Computed values

| Formula | Symmetry | Case | Functional | Remark | Result |
|---|---|---|---|---|---|
| monoclinic C₂H₁₀N₂O₆P₂Zn₂ | P2₁/c, no. 14 | H vacancy, Wyckoff position 4e at (0.14, 0.58, 0.93) | r²SCAN+rVV10 with HSE06 band edges | further charges may be stable | photoluminescence linewidth at 300 K for recombination of a conduction-band electron with the defect in charge state +1 1.14 eV |
| tetragonal vanadium manganese silicide (V₄MnSi₃) | I4/mcm, no. 140 | - | DFT-r2SCAN | - | logarithmic derivative of the magnetic moment with respect to volume 2.54; B 187 GPa |
| monoclinic sodium vanadium fluoride (Na₂V₃F₈) | C2/m, no. 12 | - | r²SCAN+U | - | electron DOS effective mass 0.60 m_0; effective density of states at the conduction band edge at 300 K 1.2e+19 cm^-3; energy offset of the next same-spin conduction band 0.92 eV; valence-band density-of-states effective mass 28 m_0; NV (300 K) 3.7e+21 cm^-3; energy offset ΔE to the next same-spin valence band 0.04 eV |
| Ga7P2As3Sb2 | Cm | - | DFT-r2SCAN | - | a 29.00 Å; b 4.060 Å; unit-cell parameter c 5.727 Å; theoretical density 5.116 g/cm^3; mean nearest-neighbour (NN) spacing 2.442 Å; β (conventional cell) 101.4 deg |
| MgCdHg2Te4 | P4mm | - | PBEsol+D3(BJ) | doubtful: it includes the strain energy of another functional's geometry | ΔHf -0.26 eV/atom |
| monoclinic sodium terbium dysprosium oxide (Na₃TbDy₂O₆) | C2/m, no. 12 | - | DFT-r2SCAN | - | effective mass of electrons 0.44 m_0 |
| BaSrCr2O8 | R-3 | - | DFT-r2SCAN | - | volume 15.3 Å³ per atom |
| BaPdIn6 | P4/mmm | - | DFT-r2SCAN | - | Ba 5d contribution to N(EF) in states per eV per Ba atom 0.34; Pd 4d contribution to N(EF) in states per eV per Pd atom 0.14; In 5s contribution to N(EF) in states per eV per In atom 0.055; In 5p contribution to N(EF) in states per eV per In atom 0.25 |
| orthorhombic Sc₆Si₂Bi | Immm, no. 71 | - | DFT-r2SCAN | - | calculated energy gap including spin-orbit interaction 0.00 eV |
| tetragonal Ca₂PdIn intermetallic | P4/mmm, no. 123 | - | DFT-r2SCAN | - | lowest Γ-point phonon frequency excluding acoustic modes (imaginary reported as negative) 68.64 cm⁻¹ |
| rhombohedral gallium chromium titanium selenide (GaCr₃TiSe₈) | R3m, no. 160 | - | DFT-r2SCAN | - | vibrational Helmholtz free energy at 50 K 33 meV/atom; vibrational Helmholtz free energy at 100 K 29 meV/atom; vibrational Helmholtz free energy at 200 K 12 meV/atom; vibrational Helmholtz free energy at 298 K -17 meV/atom; vibrational Helmholtz free energy at 600 K -146 meV/atom; vibrational Helmholtz free energy at 1000 K -377 meV/atom |
| cubic La₅Fe₃Al₂ intermetallic | I2₁3, no. 199 | - | DFT-r2SCAN | - | ΔHf 0.01 eV/atom |
| Al4SnS7 | Pc | - | DFT-r2SCAN | - | elastic stiffness constant C11 84.0 GPa; elastic stiffness constant C12 18.5 GPa; elastic stiffness constant C13 11.9 GPa; elastic stiffness constant C22 66.7 GPa; elastic stiffness constant C23 15.6 GPa; elastic stiffness constant C33 71.4 GPa |
| trigonal scandium hafnium nitride (ScHf₂N₃) | P-3m1, no. 164 | - | DFT-r2SCAN | - | maximum ρλ over the transport axes 11.8 ×10⁻¹⁶ Ω m² |
| NaLiLa2S4 | Imma | - | DFT-r2SCAN | - | energy above hull (E_hull) 50 meV/atom; E_coh per atom 4.88 eV/atom; theoretical density 3.63 g/cm^3 |
| monoclinic uranium iridium sulfide (UIrS₄) | P2/m, no. 10 | - | r²SCAN+rVV10 | - | volume 21.4 Å³ per atom |